At the HSE06 level, a missing Te atom in MgCd₃Te₄ (P4̄3m) (remark: further charges may be stable) shows a (2+/0) thermodynamic transition level above the valence band edge of 1.19 eV, a (2+/0) thermodynamic transition level below the conduction band edge of 0.80 eV, a (0/2−) thermodynamic transition level above the valence band edge of 1.94 eV and a (0/2−) thermodynamic transition level below the conduction band edge of 0.06 eV.
According to r2SCAN with HSE06 band edges, O incorporated on the As sublattice in LaAs₂ (Cc) (4a position with (x, y, z) = (0.2, 0.38, 0.1)) has a (+/−) thermodynamic transition level above the valence band edge of 0.68 eV and a (+/−) thermodynamic transition level below the conduction band edge of 0.37 eV.
At the HSE06 level, Se on Br's site in KInBr3 (P-3) (site 6g at 0.09 0.39 0.12) shows a (3+/2+) thermodynamic transition level above the valence band edge of 0.41 eV, a (3+/2+) thermodynamic transition level below the conduction band edge of 2.91 eV, a (2+/+) thermodynamic transition level above the valence band edge of 0.53 eV, a (2+/+) thermodynamic transition level below the conduction band edge of 2.79 eV, a (+/−) thermodynamic transition level above the valence band edge of 1.64 eV and a (+/−) thermodynamic transition level below the conduction band edge of 1.68 eV.
According to r2SCAN, an O interstitial in amorphous O₆₆.₆₇Hf₃₃.₃₃ (mean value for the sites sampled) (remark: the same calculation in HSE06 failed its lab check; a learned potential made the glass) has a (+/0) thermodynamic transition level above the valence band edge of 0.26 eV, a (0/−) thermodynamic transition level above the valence band edge of 1.19 eV, a (−/2−) thermodynamic transition level above the valence band edge of 0.81 eV and a (0/2−) thermodynamic transition level above the valence band edge of 1.00 eV.
According to r2SCAN+rVV10 with HSE06 band edges, interstitial H in Mg2BrCl3 (R-3m) has a (+/0) thermodynamic transition level above the valence band edge of 3.69 eV, a (+/0) thermodynamic transition level below the conduction band edge of 2.83 eV, a (0/−) thermodynamic transition level above the valence band edge of 3.90 eV and a (0/−) thermodynamic transition level below the conduction band edge of 2.62 eV.
At the r2SCAN level, Mo incorporated on the In sublattice next to Zn incorporated on the In sublattice in bixbyite In₂O₃ (Ia3̄) shows a (2+/+) thermodynamic transition level above the valence band edge of 1.47 eV.
According to r2SCAN+rVV10 with HSE06 band edges, a missing B atom in RbBSe₃ (P2₁/c) (remark: further charges may be stable) has a (0/−) thermodynamic transition level above the valence band edge of 0.96 eV, a (0/−) thermodynamic transition level below the conduction band edge of 1.54 eV, a (−/2−) thermodynamic transition level above the valence band edge of 1.84 eV, a (−/2−) thermodynamic transition level below the conduction band edge of 0.66 eV, a (2−/3−) thermodynamic transition level above the valence band edge of 2.12 eV and a (2−/3−) thermodynamic transition level below the conduction band edge of 0.38 eV.
At the HSE06 level, B on N's site in Ca3BN3 (P4/mmm) (site 2g at 0 0 0.33) (remark: further charges may be stable) shows a (−/2−) thermodynamic transition level above the valence band edge of 0.68 eV and a (−/2−) thermodynamic transition level below the conduction band edge of 0.64 eV.
According to DD-RSH-CAM, an O interstitial in La₂Pd₂O₅ (P4₂/m) (remark: further charges may be stable) has a (0/−) thermodynamic transition level above the valence band edge of 1.85 eV, a (0/−) thermodynamic transition level below the conduction band edge of 1.91 eV, a (−/2−) thermodynamic transition level above the valence band edge of 2.95 eV and a (−/2−) thermodynamic transition level below the conduction band edge of 0.82 eV.
According to r2SCAN with HSE06 band edges, N incorporated on the O sublattice in Na₂Te₂O₅ (C2/c) (crystallographic site 8f, atomic coordinates (0.15, 0.5, 0.25)) (remark: further charges may be stable) has a (3+/−) thermodynamic transition level above the valence band edge of 1.06 eV and a (3+/−) thermodynamic transition level below the conduction band edge of 3.02 eV.
At the PBE0 level, F incorporated on the O sublattice next to Li incorporated on the Zn sublattice in InGaZnO₄ (P2/m) (compositionally ordered alloy) shows a (2+/+) thermodynamic transition level above the valence band edge of 0.43 eV and a (+/0) thermodynamic transition level above the valence band edge of 0.55 eV.
At the PBE0 level, Si incorporated on the Al sublattice next to interstitial H in corundum (Al₂O₃) shows a (2+/0) thermodynamic transition level above the valence band edge of 5.42 eV and a (0/−) thermodynamic transition level above the valence band edge of 6.84 eV.
At the HSE06 level, C on Sb's site in BaAgSb (P63/mmc) shows a (0/−) thermodynamic transition level above the valence band edge of 0.00 eV and a (0/−) thermodynamic transition level below the conduction band edge of 0.51 eV.
At the HSE06 level, Al incorporated on the Mg sublattice in geikielite (MgTiO₃) (remark: further charges may be stable) shows a (+/0) thermodynamic transition level above the valence band edge of 4.43 eV and a (+/0) thermodynamic transition level below the conduction band edge of 0.88 eV.
According to DD-RSH-CAM, an In interstitial in PrInO₃ perovskite (remark: 4f levels left out) has a (3+/+) thermodynamic transition level above the valence band edge of 3.50 eV and a (3+/+) thermodynamic transition level below the conduction band edge of 1.75 eV.
At the r2SCAN+rVV10 with HSE06 band edges level, interstitial H in Mg₄Se₃S (Pmn2₁) shows a (+/−) thermodynamic transition level above the valence band edge of 2.07 eV and a (+/−) thermodynamic transition level below the conduction band edge of 1.79 eV.
At the r2SCAN with HSE06 band edges level, F incorporated on the O sublattice in rhombohedral Ba₂BiSbO₆ shows a (+/−) thermodynamic transition level above the valence band edge of 2.43 eV.
At the HSE06 level, Cl incorporated on the O sublattice in ScVO₄ (Cmcm) (crystallographic site 8f, atomic coordinates (0, 0.24, 0.04)) shows a (+/0) thermodynamic transition level above the valence band edge of 2.90 eV and a (+/0) thermodynamic transition level below the conduction band edge of 1.73 eV.
At the HSE06 level, a missing O atom in TiGe₂O₆ (C2/c) shows a (2+/0) thermodynamic transition level above the valence band edge of 3.29 eV, a (2+/0) thermodynamic transition level below the conduction band edge of 1.84 eV, a (0/−) thermodynamic transition level above the valence band edge of 3.93 eV and a (0/−) thermodynamic transition level below the conduction band edge of 1.19 eV.
At the HSE06 level, Cr incorporated on the Zn sublattice in ZnBe₃Te₄ (P4̄3m) shows a (+/0) thermodynamic transition level above the valence band edge of 0.01 eV, a (+/0) thermodynamic transition level below the conduction band edge of 2.71 eV, a (0/−) thermodynamic transition level above the valence band edge of 1.39 eV and a (0/−) thermodynamic transition level below the conduction band edge of 1.33 eV.
According to r2SCAN with HSE06 band edges, N incorporated on the O sublattice in Sr₂GeO₄ (P2₁/c) (at (0.28, 0.52, 0.06) on a 4e lattice site) has a (3+/2+) thermodynamic transition level above the valence band edge of 0.50 eV, a (3+/2+) thermodynamic transition level below the conduction band edge of 5.01 eV, a (2+/+) thermodynamic transition level above the valence band edge of 1.10 eV, a (2+/+) thermodynamic transition level below the conduction band edge of 4.41 eV, a (+/0) thermodynamic transition level above the valence band edge of 2.11 eV and a (+/0) thermodynamic transition level below the conduction band edge of 3.41 eV.
According to r2SCAN with HSE06 band edges, a missing Se atom in Cu₂CdSiSe₃S (Cm) (2a position with (x, y, z) = (0.64, 0, 0.22)) has a (2+/0) thermodynamic transition level above the valence band edge of 0.30 eV, a (2+/0) thermodynamic transition level below the conduction band edge of 1.38 eV, a (0/−) thermodynamic transition level above the valence band edge of 1.54 eV and a (0/−) thermodynamic transition level below the conduction band edge of 0.14 eV.
According to r2SCAN, P incorporated on the S sublattice next to a missing Mo atom in molybdenite (MoS₂) (P6₃/mmc) (remark: P_S–v_Mo(0) can rearrange into a lower defect; P_S–v_Mo(-1) can rearrange into a lower defect; P_S–v_Mo can rearrange into a lower defect) has a (0/−) thermodynamic transition level above the valence band edge of 0.11 eV.
According to r2SCAN with HSE06 band edges, C incorporated on the O sublattice in baddeleyite-type TiO₂ (at (0.05, 0.74, 0.54) on a 4e lattice site) has a (4+/3+) thermodynamic transition level above the valence band edge of 2.37 eV and a (4+/3+) thermodynamic transition level below the conduction band edge of 1.47 eV.